* MgSiAsP [I2_12_12_1]: MACE-MPA-0 (machine-learned potential) unit cell volume 359.9 Å³, number of atoms in the cell 16
* PdCuZn [I4mm]: PET-OMAD-S (machine-learned potential) unit cell volume (6 atoms) 77.78 Å³, volume per atom 12.96 Å³
* LaPd5 [P6/mmm]: PBEsol unit cell volume 108.0 Å³, number of formula units Z 1, volume per atom 18.00 Å³
* CdHgZnSe3 [Imm2]: Stillinger-Weber (force field) unit cell volume 313.0 Å³, number of atoms in the cell 12